At the r²SCAN+rVV10 level, CeBiNSe<sub>2</sub> (P4/nmm) shows a VB1–VB2 splitting of 0.00 eV.